First-principles data

crystal & symmetry & method & result \\
\hline
Co$_{4}$Fe & I4/m & PET-OMat-S (machine-learned potential) & unit cell volume 112.0 Å³; number of formula units Z 2 \\
Ba$_{4}$Hf$_{3}$O$_{12}$Sn & P4/mmm & MACE-MPA-0 (machine-learned potential) & conventional cell volume (20 atoms) 296.3 Å³ \\